Compound & Method & Electron barrier [eV] \\
\hline
Bi(0001)/YTaO₄(1̄11) & r²SCAN+rVV10 with HSE06 band edges & 1.76 \\